DFT results

* P63/m Si3N4(0001) on I4/mmm WSi2(110): r2SCAN+rVV10 (remark: an idealized interface; this method failed its lab check) inverse interfacial capacitance density at fixed ionic positions -0.2 m²/F, EOT increase with ions held fixed -0.1 angstrom